Compound	Space group	Functional	Remark	Magnetic moment per formula unit [μB]
cubic Ti6SbSe	Pm-3	PBE	-	0.00
MnCoB2	I-4m2	PBEsol	another spin order may be lower	1.42
Ag7Te4	P1	r2SCAN+rVV10	-	0.00
BaCuScSe3	Cmcm	r2SCAN	-	0.00
CdGaAsS	R3m	r2SCAN	-	0.00
monoclinic CaAg2HfO4 (calcium silver hafnium oxide)	C2/m	r2SCAN	-	0.00
GdZnGa	P63/mmc	r2SCAN	-	7.42
tetragonal ZrNBr	P4/nmm	r2SCAN+rVV10	-	0.00
tetragonal Ti3CuLa2Ca2O12	P4/mmm	r2SCAN+U	-	0.00
monoclinic FeCa2SbO6	P2_1/m	PBEsol	not the ground state	4.85
tetragonal V3RhH (vanadium rhodium hydride)	P4_2/mmc	r2SCAN+rVV10	-	0.00
TaFe	Pm-3m	r2SCAN	-	0.96
trigonal Ag6Cr2MnF18 (silver chromium manganese fluoride)	P-3m1	PBE+U	another spin order may be lower	6.99
cubic Ni6GaGe (nickel gallium germanide)	Fm-3m	r2SCAN	-	1.3
cubic Pu4BiSb3 (plutonium bismuth antimonide)	Pm-3m	BEEF-vdW	another spin order may be lower	20.27
rhombohedral Bi2CsO3I	R3m	r2SCAN+rVV10	-	0.00
orthorhombic K3CrO4 (potassium chromium oxide)	Fmm2	HSE06	the magnetic order is undecided	0.00
trigonal Cr2UO6 (chromium uranium oxide)	P-31m	r2SCAN	-	0.00
monoclinic Li3Ag2Cl6 (lithium silver chloride)	C2/m	r2SCAN	-	1.00
CrInAl2	I4/mmm	BEEF-vdW	-	0.00
hexagonal intermetallic ScCo2	P6_3/mmc	PBE	-	1.7
trigonal PtAlCrSe4 (platinum aluminum chromium selenide)	P-3m1	r2SCAN+rVV10	the magnetic order is undecided	3.07
EuSi(PO4)2	C2/m	r2SCAN	-	7.00
tetragonal intermetallic NbZn3	I4/mmm	r2SCAN	-	0.00
monoclinic CrS	-	revPBE	in its own antiferromagnetic order	0.00
rocksalt BaS	Fm-3m	r2SCAN	-	0.00
delafossite CuSmO2	-	HSE06	other calculations of this phase find no net moment	5.0
monoclinic Fe2CoB2 (iron cobalt boride)	P2/m	MGGAC	another spin order may be lower	6.92
cubic spinel Rh2CuO4	-	AM05	-	0.50
monoclinic VCuSbO6	Pc	r2SCAN+U	-	0.00
tetragonal intermetallic Li4ZnGaAl2	P-4m2	r2SCAN	-	0.00
cubic intermetallic CoTi	Pm-3m	r2SCAN	-	0.87